Computed values

Q: What does PET-OMAD-S (machine-learned potential) give for trigonal CSi$_{3}$ (P3m1)?
A: The volume of the unit cell is 58.00 Å³ and the number of atoms in the cell is 4.

Task: estimate the DFT (LDA) result for orthorhombic B$_{2}$InN$_{3}$ (Fmm2).
Answer: volume of the unit cell (24 atoms) 251.5 Å³

Q: What does PET-MAD-S 1.6 (machine-learned potential) give for cubic InW$_{3}$ (Fm$\bar{3}$m)?
A: The volume of the unit cell is 270.2 Å³ and the number of atoms in the cell is 16.

Task: estimate the DFT (LDA) result for cubic AgAl (Fd$\bar{3}$m).
Answer: volume of the unit cell (Z = 16) 503.4 Å³

Q: What does PET-OMAD-S (machine-learned potential) give for orthorhombic K$_{2}$PtTe$_{2}$ (Immm)?
A: The volume of the unit cell is 318.2 Å³ and the number of formula units Z is 2.

Task: estimate the DFT-r2SCAN result for orthorhombic AgAlLu (Pnma).
Answer: volume of the unit cell 243.5 Å³, number of atoms in the cell 12 and volume per atom 20.29 Å³

Task: estimate the r2SCAN-L result for orthorhombic Ge$_{2}$Pd$_{2}$PtSiTi$_{3}$ (Amm2).
Answer: volume of the unit cell 278.0 Å³ and number of formula units Z 2

Q: What does PET-MAD-S 1.6 (machine-learned potential) give for monoclinic Cd$_{5}$S$_{3}$Se$_{3}$Zn (Pm)?
A: The volume of the unit cell (Z = 1) is 311.6 Å³.